Computed values

P63/mmc WSe2(0001) on R3m GeTe(11-20) | r2SCAN+rVV10 with HSE06 band edges | conduction band offset ΔE$_c$ (positive if lower in GeTe): 0.33 eV